{"compound": "anatase O2Ti", "system": "Ca incorporated on the Ti sublattice", "method": "HSE06", "remark": "further charges may be stable", "(+2/-2) level relative to the valence band maximum [eV]": 1.14, "(+2/-2) level's depth below the conduction band minimum [eV]": 2.53}
{"compound": "tetragonal AgCd2InSe4", "space_group": "I-42m", "system": "Sr incorporated on the Ag sublattice", "method": "r2SCAN+rVV10 with HSE06 band edges", "(+1/0) level relative to the valence band maximum [eV]": 1.18, "(+1/0) level's depth below the conduction band minimum [eV]": 0.01}